First-principles data

According to self-consistent phonons (a learned potential corrected by r2SCAN+rVV10, on DFT's structure as the potential relaxed it when warm), CsAl3F10 [Immm, no. 71] (temperature: 300) has a SCPH lowest static phonon frequency of the superlattice at 300 K with an interatomic potential corrected to the r2SCAN level of 36 cm^-1, a lowest static optical phonon frequency at Γ (SCPH, r²SCAN-corrected potential, 300 K) of 40 cm^-1, an anharmonicity measure σ including zero-point motion at 300 K from SCPH with an r2SCAN-corrected potential of 0.23, a V(300 K) from SCPH with an ML potential corrected to r²SCAN of 13.11 Å³/atom, a F_vib(300 K, SCPH, r2SCAN-corrected MLIP) of 35.9 meV/atom and a lattice vibrational entropy at T = 300 K (SCPH, ML force field corrected to r2SCAN) of 284 J/(mol K).